DFT results

amorphous Nb2O5, interstitial B, mean over sites
functional: r2SCAN
remark: the same calculation in HSE06 failed its lab check; a learned potential made the glass
transition level ε(3+/2+) measured from the VBM: 2.94 eV
transition level ε(2+/+) measured from the VBM: 2.97 eV
transition level ε(3+/+) measured from the VBM: 2.96 eV

calcium rhodium oxide CaRh2O4 (space group Pnma, no. 62)
functional: r2SCAN
d_NN(Rh–O): 2.03 Å
d_NN(Ca–O): 2.37 Å

Ba7LaMnNb15O48 (space group P1)
functional: r2SCAN
remark: the magnetic order is undecided
magnetic moment per atom: 0.04 μB/atom

AlOCl(010) slab (space group Pca2_1, no. 29), Cl termination above Al, from the bulk band edges
functional: r²SCAN+rVV10
E_vac − E_VBM: 8.38 eV

Cu2O3H3Cl(20-1) slab (space group P2_1/m, no. 11), 2 O termination above H, from the bulk band edges
functional: r²SCAN+rVV10
E_vac − E_VBM: 6.05 eV

Sr3CoC3N3 (space group P6_3/m, no. 176), Sr vacancy migration, ion charge: 2, path: the easiest
functional: r²SCAN on a learned potential's paths
diffusion barrier: 1.30 eV

CdMn2SnO6 (space group R3)
functional: r²SCAN+U
calculated bandgap: 0.84 eV

silver iron fluoride Ag3FeF7 (space group Cm, no. 8)
functional: r²SCAN+U
effective density of states for holes at T = 300 K: 4.3e+20 per cm³
energy offset ΔE to the next same-spin valence band: 0.34 eV
energy spacing ΔE between the α- and β-spin valence-band tops: 0.31 eV

Ca4AcO10B3 (space group Cm, no. 8)
functional: r2SCAN
principal component of the electric field gradient at the actinium site: 22.0 ×10²¹ V/m²
η_Q(Ac): 0.47

AlCuSeS (space group I2_12_12_1, no. 24), substitutional Yb on the Cu site (Yb(Cu)), growth conditions most conducive to defect formation
functional: r²SCAN with HSE06 band edges
remark: further charges may be stable
defect formation energy at mid-gap: 1.79 eV

Heusler FeCo2Si, +0.75% (001) biaxial strain
functional: PET-OMat-S (machine-learned potential)
energy difference ΔE with respect to the unstrained lattice: 0.531 meV atom⁻¹
avg. in-plane stress (+ = tension): 1.077 GPa

C6H18CaN2O7 (space group C2/c, no. 15)
functional: r²SCAN+rVV10
electron density-of-states effective mass: 11 m₀
effective conduction band density of states (300 K): 8.6e+20 per cm³
energy separation to the next conduction band: 0.00 eV
hole effective mass: 3.9 m₀
density-of-states mass m_d* for holes: 7.5 m₀
effective density of states for holes at T = 300 K: 5.1e+20 per cm³

TiNiH3 (space group Cmcm)
functional: r2SCAN
incompressibility: 164 GPa

CrCuP2S6 (space group P2_1/c, no. 14)
functional: HSE06
calculated bandgap: 2.31 eV

intermetallic Ag5Al(010) slab (space group Cmmm, no. 65), 18.1 Å thick
functional: LDA
WF: 4.65 eV

PdSnSe4 (space group P21/c)
functional: SCAN+rVV10
ΔH_f: -0.20 eV per atom